formula, space group, functional, remark, result
IrLaSiN, P4/nmm, r2SCAN, -, elastic stiffness C11 274 GPa; elastic stiffness C12 116 GPa; elastic stiffness C13 112 GPa; elastic stiffness C33 354 GPa; elastic stiffness C44 86.9 GPa; elastic stiffness C66 116 GPa
MnLaC, P4/nmm, r²SCAN+rVV10, -, E_exf 82.9 meV Å⁻²; energy cost per atom of exfoliating a layer 161 meV per atom; monolayer density of states at the Fermi level 0.45 per eV per atom; single-layer work function Φ 3.40 eV; monolayer total magnetic moment 2.07 μB per formula unit
AlRu₂Sc, Fm3̄m, r2SCAN, -, bulk modulus B0 180 GPa
BaIn(BF4)F2, P1, r2SCAN, -, mean atomic volume 16 Å3/atom
MnSiPO, Pmc2₁, HSE06, -, electronic contribution to the dielectric constant 10.3; refractive index n 3.21; optical anisotropy Δn 0.969; below-bandgap Fresnel reflectance 0.276; αe 11.8 Å³ per formula unit
AuRbSeS₂, C2/c, PBEsol, -, bulk modulus B0 15 GPa
AgBGeO₄, I4̄, r2SCAN, doubtful: two programs disagree under PBEsol, lattice thermal conductivity perpendicular to the c axis at room temperature 4.837 W/m·K
CuHf₂N, Cmcm, PBEsol, -, shear elastic modulus 91 GPa; Young's modulus 234 GPa